First-principles data

Compound, Symmetry, Case, measured, Functional, Result
Mo8B4H, P-42m, -, -, r2SCAN, crystal density 9.09 g cm⁻³; E_coh per atom 5.81 eV atom⁻¹; density of states at the Fermi energy 0.608 per eV per atom
Na(BH4)2, Fm-3m, -, -, r2SCAN, mean atomic volume 8 Å³ per atom
SnGeSi2O8, Imm2, +2% biaxial strain in the (001) plane, -, PBEsol, mean atomic volume 10 Å³ per atom
nitratine (NNaO3), R-3c, -, bulk modulus = 26.2 GPa, PET-OMAD-S (machine-learned potential), bulk modulus K 28 GPa